Computed values

crystal & symmetry & theory & remark & result \\
\hline
Sn$_2$AlLa & #63 & DFT-r2SCAN & - & magnetic moment 0.00 μB/formula unit \\
OsNbSb & #189 & DFT-r2SCAN & - & total spin moment 0.00 μB per formula unit \\
MnPbCs$_2$Cl$_6$ & #225 & r²SCAN+U+rVV10 & - & magnetic moment per formula unit 0.00 μB \\
CrFe$_2$O$_6$ & #98 & DFT-PBE & - & magnetic moment per formula unit 0.00 μB \\
ThRa$_2$P$_2$ & #166 & r²SCAN+rVV10 & - & total magnetic moment 0.00 μB per formula unit \\
Mn$_2$Sr$_2$OTe$_2$F$_2$ & #139 & LDA+U & - & total spin moment 0.00 μB per formula unit \\
Mo$_2$Si & #129 & DFT-PBEsol & - & magnetic moment 0.00 μB per formula unit \\
GaCd$_2$SbS$_2$ & #36 & r²SCAN+rVV10 & - & total spin moment per formula unit 0.00 μB \\
TaZrCrC$_3$ & #44 & DFT-PBEsol & another spin order may be lower & total magnetic moment per formula unit 1.90 μB \\
YOsB2 & Pnma & DFT-r2SCAN & - & magnetic moment 0.00 μB per formula unit \\
VCeF$_6$ & #12 & r²SCAN+U & - & total magnetic moment per formula unit 3.00 μB \\
Sm$_2$CN$_2$O$_2$ & #164 & OFR2 & other calculations of this phase find no net moment & net moment per formula unit 10.00 μB \\
InGd$_2$SbO$_7$ & #74 & DFT-r2SCAN & - & total magnetic moment 0.00 μB per formula unit \\
YFeIn & C2/m & r²SCAN+rVV10 & other calculations of this phase find no net moment & net magnetic moment 2.01 μB/formula unit \\
pyrochlore Ir$_2$Y$_2$O$_7$ & - & DFT-PBEsol & - & total magnetic moment 0.00 μB per formula unit \\
Pt$_2$Co & #139 & DFT-r2SCAN & - & magnetic moment per formula unit 2.75 μB \\
Na$_6$OTe$_2$ & #164 & DFT-r2SCAN & - & net magnetic moment 0.00 μB per formula unit \\
NbO$_2$F & #156 & DFT-r2SCAN & - & net magnetic moment 0.00 μB/formula unit \\
Li2CdPd2O4 & C2/m & DFT-r2SCAN & - & magnetic moment per formula unit 0.00 μB \\
CsBO$_2$ & #36 & r²SCAN+rVV10 & - & magnetic moment 0.00 μB per formula unit \\
LaSeBr & Pnma & r²SCAN+rVV10 & - & net magnetic moment 0.00 μB/formula unit \\
NbBa$_2$N$_3$ & #15 & DFT-HSE06 & - & total spin moment 0.00 μB per formula unit \\
TcAg$_2$F$_6$ & #136 & DFT-r2SCAN & - & net magnetic moment 3.00 μB/formula unit \\
FeCuBi$_2$O$_6$ & #146 & r²SCAN+U & - & magnetic moment 3.0 μB/formula unit \\
Mg$_4$As$_2$S & #122 & DFT-HSE06 & - & magnetic moment 0.00 μB per formula unit \\
Ba2Ni2OS2F2 & I4/mmm & DFT-PBEsol & - & total spin moment per formula unit 0.46 μB \\
AuTlS$_3$ & #15 & r²SCAN+rVV10 & - & total magnetic moment 0.00 μB per formula unit \\
Bi$_4$Zn$_3$Ba$_3$ & #166 & DFT-r2SCAN & - & magnetic moment per formula unit 0.00 μB \\
TlZn$_4$As$_3$ & #123 & r²SCAN+rVV10 & - & net magnetic moment 0.00 μB/formula unit \\
PtBa$_2$K$_2$ & #164 & r²SCAN+rVV10 & - & total magnetic moment 0.00 μB/formula unit \\
Ta$_2$Zn$_2$Mg$_2$O$_9$ & #158 & r²SCAN+rVV10 & - & magnetic moment 0.00 μB per formula unit \\
Ag$_2$Rh & #139 & PBEsol+SOC & - & net moment 0.35 μB/formula unit \\